DFT results

[DFT-r2SCAN] α-CuInSe2: unit cell volume = 393.1 Å³, number of atoms in the cell = 16, volume per atom = 24.57 Å³
[DFT-r2SCAN] W2IrRu (space group Cmmm): unit cell volume (8 atoms) = 118.5 Å³
[DFT-r2SCAN] NiRh2Cu (space group Pmm2): unit cell volume (Z = 1) = 50.44 Å³
[rMS-RPBEl] NaPbTiBiO6 (space group F-43m): unit cell volume = 536.8 Å³, number of formula units Z = 4
[DFT-r2SCAN] Ba4Ca8Al3Pb (space group Cm): unit cell volume (Z = 2) = 1290 Å³
[DFT-r2SCAN] Ru5Ir (space group R32): unit cell volume (hexagonal axes, Z = 3) = 245.9 Å³
[DFT-r2SCAN] Ag2Ba2CoO2Se2 (space group I4/mmm): unit cell volume (Z = 2) = 360.9 Å³
[B3LYP] LiPa3O8 (space group I4/mmm): unit cell volume (24 atoms) = 307.4 Å³
[r2SCAN+D4] Zr3Te4 (space group Pm): unit cell volume = 189.6 Å³, number of atoms in the cell = 7
[DFT-r2SCAN] ZnAl2SnN4 (space group I-4): unit cell volume (16 atoms) = 189.0 Å³, volume per atom = 11.81 Å³
[DFT-HSE06] MgBeGe2P4 (space group I-4): unit cell volume (Z = 2) = 314.5 Å³
[DFT-r2SCAN] TiVAl6 (space group P4/mmm): unit cell volume (8 atoms) = 120.3 Å³
[DFT-r2SCAN] D022 TaAl3 (space group I4/mmm): unit cell volume (Z = 2) = 125.1 Å³, volume per atom = 15.64 Å³
[BEEF-vdW] Nd10OSe14 (space group I41/acd): unit cell volume = 5254 Å³, number of formula units Z = 8
[MACE-MPA-0 (machine-learned potential)] LaPbAlNbO6 (space group P4_2/mmc): unit cell volume (Z = 2) = 250.7 Å³
[rVV10] Nd3Ga3Ge2O10S3 (space group P-62c): unit cell volume (Z = 2) = 666.1 Å³, volume per atom = 15.86 Å³
[PET-OMat-S (machine-learned potential)] CdS (space group Cmc2_1): unit cell volume (8 atoms) = 209.4 Å³, volume per atom = 26.18 Å³
[DFT-r2SCAN] NiAs-type NbS (space group P63/mmc): unit cell volume (4 atoms) = 62.29 Å³
[DFT-PBEsol] L12 TiZn3 (space group Pm-3m): unit cell volume = 57.05 Å³, number of atoms in the cell = 4
[CHGNet 0.3.0 (machine-learned potential)] layered LiCoO2 (space group R-3m): unit cell volume (hexagonal axes, 12 atoms) = 98.70 Å³, volume per atom = 8.225 Å³
[DFT-r2SCAN] In3Al2P5 (space group R-3m): unit cell volume (hexagonal axes) = 565.0 Å³, number of formula units Z = 3, volume per atom = 18.83 Å³
[DFT-r2SCAN] NiBeAl (space group Pnma): unit cell volume (Z = 4) = 129.8 Å³, volume per atom = 10.82 Å³
[HSE06+D3] InI (space group Cmcm): unit cell volume (Z = 4) = 276.0 Å³, volume per atom = 34.50 Å³
[SevenNet-l3i5 (machine-learned potential)] LaRhAs (space group P6_3/mmc): unit cell volume (6 atoms) = 132.6 Å³
[SevenNet-0 (machine-learned potential)] Fe5Pt4Pd (space group Pmmm): unit cell volume (10 atoms) = 139.8 Å³
[vdW-DF2] VNbO5 (space group P4/nmm): unit cell volume (Z = 2) = 203.3 Å³
[DFT-PBEsol] TaTi2C2 (space group P6_3/mmc): unit cell volume (10 atoms) = 124.9 Å³
[CHGNet 0.3.0 (machine-learned potential)] cubic InP (space group F-43m): unit cell volume = 211.4 Å³, number of formula units Z = 4, volume per atom = 26.43 Å³
[DFT-PBEsol] InAlTe3 (space group Cc): unit cell volume (Z = 4) = 662.6 Å³
[DFT-r2SCAN] LiCo2Rh (space group P-3m1): unit cell volume = 99.84 Å³, number of formula units Z = 2, volume per atom = 12.48 Å³
[DFT-PBEsol] Al3BN2P2 (space group Cm): unit cell volume (16 atoms) = 208.8 Å³
[DFT-PBEsol] MoCuFeAl (space group P4mm): unit cell volume (4 atoms) = 50.19 Å³